formula, symmetry, case, experimental value, functional, remark, result
InCoHf, "Cmcm, #63", -, -, r²SCAN, -, R(450 nm) 51 %; R(550 nm) 52 %; R(633 nm) 53 %; R(650 nm) 53 %
SrP2TeO8, P21/c, -, -, r²SCAN shifted to the HSE06 gap, -, long-wavelength limit of the optical refractive index n∞ 1.78; optical dielectric constant 3.17; refractive index at a wavelength of 589 nm 1.81; double refraction at long wavelengths 0.103; birefringence at a wavelength of 589 nm 0.111; Abbe number Vd 44
GaHg3Sr, "I4mm, #107", uniaxial [100] strain of -1.5%, -, HSE06, -, computed bandgap energy 0.00 eV
Cd3YbO4, "Cmmm, #65", -, -, r²SCAN, -, absolute value of the spin moment μS at the Yb site (SOC included) 0.31 μB; net spin moment with SOC 0.32 μB per formula unit
HgCdTe2, Cm, "Te vacancy, site 2a at 0.44 0 0.81, in the growth that favours it most", -, r²SCAN+rVV10 with HSE06 band edges, further charges may be stable, formation energy ΔEf with the Fermi level at the center of the bandgap 1.37 eV
InZnCu6, "Pmm2, #25", -, -, r²SCAN, -, ωp 8.11 eV; √⟨v_F²⟩ 10.7 ×10⁵ m/s; ρ0λ product 8.44 ×10⁻¹⁶ Ω m²; minimum plasma frequency 7.46 eV; largest principal plasma frequency 9.02 eV; ρλ product along the best axis 7.00 ×10⁻¹⁶ Ω m²
Bi4Mg5Ba, "P-3m1, #164", Pr_Ba, -, HSE06, 4f levels left out, E(+/0) - E_VBM 0.59 eV; E_CBM - E(+/0) 0.00 eV
CuCrHfS4, Imma, -, -, r²SCAN shifted to the HSE06 gap, -, "computed offset of the absorption onset above the band gap 0.06 eV; E_onset (direct absorption, α = 10/μm) 2.13 eV; absorption coefficient at 589 nm from direct transitions 9.6 per μm; ideal solar cell efficiency for a 0.5 μm thick absorber with direct absorption only 30.5 %"
pyrite-type NiS2, -, -, -, r²SCAN, -, mean αL (1000 K) 12.5 10⁻⁶/K; mean αL (1300 K) 12.6 10⁻⁶/K
AlCo3, "Fm-3m, #225", "(110) slab, slab thickness = 7.9 Å", -, PBEsol+DMFT, -, maximum PM-phase persistent d-shell moment 1.431 μB; highest instantaneous on-site magnetic moment of the d electrons 1.796 μB; quasi-particle mass in units of the bare band mass 3.370
KTlI2, R3m, "+4.5% uniaxial strain along [11-20], other dimensions held", -, PBEsol, -, elastic strain energy 4.703 meV/atom; tension-positive uniaxial stress 0.770 GPa
Mn2CoSn3, Cmmm, -, -, r²SCAN, -, mass per unit volume 7.54 g/cc
In2CdSe3S, "P1, #1", -, -, r²SCAN+rVV10 shifted to the HSE06 gap, -, "principal refractive index at 589 nm (56° from b) 2.80; refractive index (589 nm, 30° from c) 2.88; principal refractive index at 589 nm (35° from b) 2.89"
Ga5Ru6V, "Immm, #71", -, -, r²SCAN, -, computed bandgap energy 0.00 eV
GaMnMoN, "P-3m1, #164", -, -, r²SCAN, -, net magnetic moment μ 0.00 μB per atom
AgNiO5As, "P-1, #2", -, -, r²SCAN+U shifted to the HSE06 gap, -, "computed offset of the absorption onset above the band gap 0.12 eV; E_onset (direct absorption, α = 10/μm) 1.96 eV; ideal solar cell efficiency for a 0.5 μm thick absorber with direct absorption only 22.4 %"
PtCuSe3, "C2/m, #12", -, -, r²SCAN, -, ε′(633 nm) 8.5; imaginary part of the relative permittivity at 633 nm 18
double perovskite NbAlSr2O6, -, "In_Nb, sublattice concentration 1/4", -, PBEsol, doubtful, ΔE_sub 8.79 eV
Co4Fe3Mn, "P4/mmm, #123", -, -, r²SCAN, -, d ln M/d ln V 0.30; bulk modulus under hydrostatic loading 202 GPa
PdMoV2, "P4/nmm, #129", -, -, PBEsol, -, compression modulus 218 GPa
CrCoPt2, P4/mmm, -, -, r²SCAN, -, Cr 3d projected DOS at the Fermi level (states/eV per Cr atom) 0.70; Co 3d projected DOS at the Fermi level (states/eV per Co atom) 0.63; Pt 5d projected DOS at the Fermi level (states/eV per Pt atom) 0.39
monoclinic AlNbO4, C2/m, "Cl on O's site, site 4i at 0.14 0 0.03, in the growth that favours it most", -, r²SCAN with HSE06 band edges, -, defect formation energy at the valence band maximum (q = 0) 2.27 eV; defect formation energy at the valence band maximum (q = -1) 7.92 eV
ZnIrNbMg, "F-43m, #216", -, -, r²SCAN shifted to the HSE06 gap, -, "long-wavelength limit of the optical refractive index n∞ 5.52; optical dielectric constant 30.5; refractive index at a wavelength of 589 nm 5.38; E_onset (direct absorption, α = 1/μm) 1.00 eV; computed offset of the absorption onset above the band gap 0.60 eV; E_onset (direct absorption, α = 10/μm) 1.17 eV"
CsCl-type RuV, -, ε_biax = +1% in the (110) plane, "unstrained RuV (CsCl type, Pm-3m): band gap 0 eV (a metal, no gap)", GW (G0W0 from PBE), -, computed bandgap energy 0.00 eV